Computed values

r2SCAN+rVV10 gives a sheet of ZrSnPtS₆ (Cm, no. 8) (thickness of 2 layers) an orientationally averaged effective hole mass (harmonic average) of 0.415 mₑ.